Calculated properties

Compound  Space group  Case  Theory  Result
tetragonal Ti3TaRh2  P4/mmm  -  r2SCAN  unscreened plasma energy of the conduction electrons 4.33 eV; lowest unscreened intraband plasma energy over electric-field directions 2.37 eV; lowest plasmon frequency 12.48 eV; −ε′/ε″ (633 nm) 0.05; total solar absorptance of an opaque surface 39 %; T_lum (film thickness 10 nm) 25 %
PrRh3C  Pm-3m  holes  HSE06  thermoelectric power at 300 K and a carrier density of 1e+18 cm⁻³ -5 μV/K; thermoelectric power at 300 K and a carrier density of 1e+19 cm⁻³ -5 μV/K; thermoelectric power at 300 K and a carrier density of 1e+20 cm⁻³ -5 μV/K; thermoelectric power at 300 K and a carrier density of 1e+21 cm⁻³ 0 μV/K
rhombohedral Y8NSe3S3  R-3m  -  r2SCAN  C_abs/V of a small sphere in water (400–700 nm) 38 μm²/μm³; C_abs/V of a small sphere in water (700–1350 nm) 6.3 μm²/μm³
kyawthuite (SbBiO4)  C2/c  -  r2SCAN  formation energy from the elements -1.45 eV/atom